Calculated properties

compound	symmetry	method	remark	result
SrC2-I	-	PET-MAD-S 1.6 (machine-learned potential)	-	unit cell volume (6 atoms) 114.7 Å³
PtRhTi2Ge2	P-6m2, no. 187	rev-vdW-DF2	-	conventional cell volume (6 atoms) 90.54 Å³; volume per atom 15.09 Å³
AlCd2AgSe4	I-42m, no. 121	PET-MAD-S 1.6+D3(BJ) (machine-learned potential)	-	unit cell volume 418.7 Å³; number of formula units Z 2
Zn2AgHf	Fm-3m, no. 225	HSE12	-	conventional cell volume 267.5 Å³; number of formula units Z 4
La2Cs2S3	P-6m2, no. 187	r²SCAN+rVV10	-	cell volume V 506.0 Å³; number of formula units Z 2
InCu	C2/m, no. 12	PBEsol+D3(BJ)	-	conventional cell volume 132.4 Å³; number of atoms in the cell 8
pyrochlore AgSbO3	-	PBE+D3	-	volume of the conventional unit cell 1110 Å³; number of atoms in the cell 80
PuK2Br4Cl2	C2/m, no. 12	r²SCAN+U	-	unit-cell volume (18 atoms) 613.8 Å³
Mo7AgTe3Se11	R3, no. 146	r²SCAN+rVV10	-	unit cell volume (hexagonal axes) 1548 Å³; number of atoms in the cell 66
Sn5S3Se2	R-3m, no. 166	WC	-	volume of the conventional unit cell (hexagonal axes) 757.8 Å³; number of atoms in the cell 30; volume per atom 25.26 Å³
HfSn3O8	Pm	SevenNet-l3i5 (machine-learned potential)	-	cell volume (Z = 1) 227.6 Å³
rock-salt InP	Fm-3m, no. 225	rSCAN	-	volume of the conventional unit cell (Z = 4) 165.3 Å³
Fe2Ta	P63/mmc, no. 194	r²SCAN	-	unit cell volume (Z = 4) 162.0 Å³; volume per atom 13.50 Å³
TaHf8	I4/mmm, no. 139	MACE-MPA-0 (machine-learned potential)	-	unit cell volume 392.0 Å³; number of atoms in the cell 18; volume per atom 21.78 Å³
fcc Tc	-	WC	-	volume of the unit cell (4 atoms) 56.62 Å³; volume per atom 14.16 Å³
NbKO3	R-3, no. 148	PBEsol	-	volume of the unit cell (hexagonal axes, 30 atoms) 450.3 Å³
Mn2YNaO6	Pmc21, no. 26	r²SCAN	-	conventional cell volume (Z = 2) 202.0 Å³
Ni3Mn	P63/mmc, no. 194	r²SCAN	doubtful	cell volume 90.12 Å³; number of atoms in the cell 8
Pu4CeO10	I4/mmm, no. 139	r²SCAN	-	conventional cell volume (Z = 2) 395.7 Å³; volume per atom 13.19 Å³
theta-TaN	P-6m2, no. 187	MS2	-	unit cell volume 21.34 Å³; number of atoms in the cell 2; volume per atom 10.67 Å³
ZnVNb6	I4/mmm, no. 139	HSEsol	-	unit-cell volume (16 atoms) 264.5 Å³
InGaScN3	I4mm	MACE-MPA-0 (machine-learned potential)	-	cell volume V (12 atoms) 145.4 Å³
MgHg2SeTe2	P3m1, no. 156	TM	-	unit cell volume 190.8 Å³; number of atoms in the cell 6; volume per atom 31.80 Å³
C15 Al2Sc	Fd-3m, no. 227	MACE-MPA-0 (a learned potential that was trained on PBE), at its own relaxed structure and not DFT's	-	unit cell volume (Z = 8) 439.0 Å³
AlCu2Ti3	P4/mmm, no. 123	r²SCAN+rVV10	-	volume of the unit cell (6 atoms) 87.55 Å³
FeY3Ge3	C2/m, no. 12	r²SCAN	-	volume of the conventional unit cell (28 atoms) 591.1 Å³; volume per atom 21.11 Å³
BiAu4P10	R3m, no. 160	r²SCAN	-	unit-cell volume (hexagonal axes) 920.7 Å³; number of atoms in the cell 45
Ru2GeSi	P21	PBE	-	conventional cell volume 111.7 Å³; number of formula units Z 2
CrLa2BaTe5	I4/mcm, no. 140	PBE	-	unit-cell volume 1207 Å³; number of atoms in the cell 36
HfSc2	Cmcm, no. 63	r²SCAN	-	volume of the conventional unit cell 284.0 Å³; number of formula units Z 4; volume per atom 23.67 Å³
ScSb3Se4Te2	Pm	rev-vdW-DF2	-	conventional cell volume 289.6 Å³; number of atoms in the cell 10
FeCaAs2O7	P21/c, no. 14	r²SCAN+U	-	unit cell volume 594.4 Å³; number of formula units Z 4